According to DFT (r2SCAN), MgZrRhAl (F-43m) has a strongest Raman line of 247 cm-1, a strongest Raman line percent of area of 75, a strongest Raman line efficiency of 12000 ×10⁻⁹ per cm per sr, a total Raman efficiency of 16000 ×10⁻⁹ per cm per sr and a mean electronic permittivity of 20.42. At the r2SCAN+rVV10 and r2SCAN level, SrCaMgBi2 (Cmc21) shows a strongest Raman line of 60 cm-1, a strongest Raman line percent of area of 22, a strongest Raman line efficiency of 2300 ×10⁻⁹ per cm per sr, a total Raman efficiency of 11000 ×10⁻⁹ per cm per sr and a mean electronic permittivity of 10.67.